{"compound": "wurtzite MgSe", "space_group": "P63mc", "method": "PET-OMAD-S (machine-learned potential)", "cell volume [Å³]": 104.6, "number of formula units Z": 2}